Calculated properties

crystal, symmetry, method, lowest optical phonon at the zone centre (negative if imaginary) [cm⁻¹]
InGa2BN4, R3m, MACE-MPA-0 (machine-learned potential), 62.79
magnesium indium gallium telluride (MgInGaTe4), I-4, PET-OMat-S (machine-learned potential), 51.51